{"compound": "LaPtIn₄", "space_group": "Cmcm", "method": "r²SCAN", "La 5d contribution to N(EF) in states per eV per La atom": 0.46, "La 4f contribution to N(EF) in states per eV per La atom": 0.11, "Pt 5d contribution to N(EF) in states per eV per Pt atom": 0.15, "In 5s contribution to N(EF) in states per eV per In atom": 0.051, "In 5p contribution to N(EF) in states per eV per In atom": 0.22}
{"compound": "NiNb₃S₆", "space_group": "P6₃22", "method": "r²SCAN", "Ni 3d contribution to N(EF) in states per eV per Ni atom": 0.34, "Nb 4d contribution to N(EF) in states per eV per Nb atom": 0.81, "S 3p contribution to N(EF) in states per eV per S atom": 0.12}
{"compound": "Hf₄RuZn₃", "space_group": "P4/mmm", "method": "r²SCAN", "Hf 5d contribution to N(EF) in states per eV per Hf atom": 0.40, "Ru 4d contribution to N(EF) in states per eV per Ru atom": 0.19, "Zn 3d contribution to N(EF) in states per eV per Zn atom": 0.008}
{"compound": "MoMnIr₆", "space_group": "P4/mmm", "method": "r²SCAN", "Mo 4d contribution to N(EF) in states per eV per Mo atom": 0.36, "Mn 3d contribution to N(EF) in states per eV per Mn atom": 0.44, "Ir 5d contribution to N(EF) in states per eV per Ir atom": 0.60}